Simulation summary

Cu₂CdSiSeTe₃ in Cm / r²SCAN / average distance from the Cd site to its 4 nearest neighbors: 2.800 Å